First-principles data

1. y-Y2Si2O7, carbon replacing oxygen (C_O), site 2e at 0.99 0.25 0.34: r²SCAN with HSE06 band edges (remark: further charges may be stable) E(2+/4+) - E_VBM 2.66 eV, E_CBM - E(2+/4+) 4.41 eV, E(0/2+) - E_VBM 2.76 eV, E_CBM - E(0/2+) 4.31 eV, E(2-/1-) - E_VBM 4.51 eV, E_CBM - E(2-/1-) 2.56 eV
2. trigonal ZnS (P3m1, no. 156), sulfur on the zinc site (S_Zn), site 1b at 1/3 2/3 0.13: DD-RSH-CAM E(1+/2+) - E_VBM 0.44 eV, E_CBM - E(1+/2+) 3.66 eV, E(0/1+) - E_VBM 1.12 eV, E_CBM - E(0/1+) 2.97 eV, E(1-/0) - E_VBM 2.47 eV, E_CBM - E(1-/0) 1.63 eV